Simulation summary

CsAuCl₂ (P6₃/mmc) | r²SCAN+rVV10 | hole effective mass mh* in the (001) plane 9.3 m_e | hole effective mass along [001] 1.2 m_e
CsKPtS₂ (Imm2) | r²SCAN+rVV10 | a-axis hole effective mass 0.81 m_e | hole effective mass along [010] 1.1 m_e | hole effective mass along [001] 3.4 m_e
RbCuMnTe2 (I-4m2) | r²SCAN+rVV10 | hole effective mass mh* in the (001) plane 0.47 m_e
MgVSi₂O₆ (C2/c) | r²SCAN+U | mh* (6° from a) 37 m_e
RbSi (I41/acd) | r2SCAN | hole effective mass mh* in the (001) plane 1.5 m_e | hole effective mass along [001] 1.9 m_e
BiMnCrO₆ (P4₂nm) | r²SCAN+U | hole effective mass mh* in the (001) plane 2.4 m_e
C19H11NO2 (Pc) | r²SCAN+rVV10 | hole effective mass along [010] 1.7 m_e | hole effective mass mh* at 28° from the (100) normal 4.5 m_e | hole mass along an axis tilted 18° from [101̄] 8.5 m_e
CsLiYBr₅ (C2/c) | r²SCAN+rVV10 | hole effective mass along [010] 5.6 m_e | mh* (8° from a) 5.8 m_e | mh* (8° from c*) 22 m_e
Rb₂Ac₂ZrS₆ (C2/m) | r²SCAN+rVV10 | mh* (2° from a) 2.6 m_e | hole effective mass along [010] 3.3 m_e | mh* (2° from c*) 9.2 m_e
K₂MgZn₂Se₄ (C2/m) | r²SCAN+rVV10 | hole effective mass at 2 degrees from the crystallographic c direction 0.39 m_e | hole effective mass along [010] 7.2 m_e | hole effective mass mh* at 2° from the (100) normal 12 m_e
Ba₄P₃ (Pbam) | r²SCAN+rVV10 | hole effective mass along [001] 1.2 m_e | hole effective mass along [010] 1.2 m_e | a-axis hole effective mass 1.3 m_e
CsY(BH4)4 (I41/a) | r2SCAN | hole effective mass mh* in the (001) plane 9.7 m_e | hole effective mass along [001] 13 m_e
RbAsClF₃ (P1̄) | r2SCAN | mh* (3° from b) 5.0 m_e | hole mass along an axis tilted 15° from [101̄] 13 m_e | hole mass along an axis tilted 28° from [111] 22 m_e
Na₂PdF₄ (P2₁/c) | r2SCAN | a-axis hole effective mass 0.93 m_e | mh* (⊥ ab plane) 24 m_e
K₂MgWO₂(PO₄)₂ (P4₁2₁2) | r2SCAN | hole effective mass mh* in the (001) plane 26 m_e | hole effective mass along [001] 27 m_e
TaNbIr₂Ge₂ (Pm) | r2SCAN | mh* (⊥ ab plane) 0.75 m_e | hole effective mass along [010] 0.75 m_e | a-axis hole effective mass 0.76 m_e